Calculated properties

formula, space group, functional, remark, result, measured
tetragonal YMn₂Si₂, I4/mmm, r2SCAN, -, energy above hull 0.0 meV/atom; cohesive energy 4.61 eV/atom; states at Fermi level 0.38 per eV per atom; unenhanced Sommerfeld coefficient 4.45 mJ/(mol K²); density 5.36 g/cm³, "density = 5.18 g/cm³ (ThCr2Si2 type, powder, 293 K, from lattice constants, neutron diffraction)"
monoclinic Na₂CrCl₄, P2₁/c, r²SCAN+U, -, isochoric heat capacity (50 K) 57.4 J/(mol K); isochoric heat capacity (100 K) 116.9 J/(mol K); isochoric heat capacity (200 K) 155.4 J/(mol K); isochoric heat capacity (298 K) 165.2 J/(mol K); isochoric heat capacity (600 K) 172.2 J/(mol K); isochoric heat capacity (1000 K) 173.6 J/(mol K), -
a-GeTeSe (atomic ratio Ge:Te:Se = 17:33:50), -, r²SCAN+rVV10, a learned potential made the glass, vibrational entropy at 300 K 5.34 k_B per atom; zero-point energy 23.8 meV/atom, -
orthorhombic Fe₄RuCoAl₆, Cmmm, PBEsol+DMFT, -, electronic heat capacity coefficient γ 80.75 mJ/(mol K²), -
orthorhombic Hf₂NiSi₃, Fmmm, r2SCAN, -, energy above hull 80 meV/atom; cohesive energy 5.91 eV/atom; states at Fermi level 0.17 per eV per atom; unenhanced Sommerfeld coefficient 2.46 mJ/(mol K²); density 9.00 g/cm³; formation energy with spin-orbit coupling -0.677 eV/atom, -
tetragonal CoGaGe, P4/nmm, PBEsol+DMFT, -, electronic heat capacity coefficient γ 5.628 mJ/(mol K²), -
hexagonal BaAu₂Al, P6₃/mmc, r2SCAN, -, energy above hull 62 meV/atom; cohesive energy 3.79 eV/atom; states at Fermi level 0.40 per eV per atom; unenhanced Sommerfeld coefficient 3.76 mJ/(mol K²); density 9.00 g/cm³; formation energy with spin-orbit coupling -0.693 eV/atom, -
Heusler Fe₂VSn, -, r2SCAN, -, vibrational entropy (50 K) 7.2 J/(mol K); vibrational entropy (100 K) 32.0 J/(mol K); vibrational entropy (200 K) 81.6 J/(mol K); vibrational entropy (298 K) 117.2 J/(mol K); vibrational entropy (600 K) 184.0 J/(mol K); vibrational entropy (1000 K) 234.4 J/(mol K), -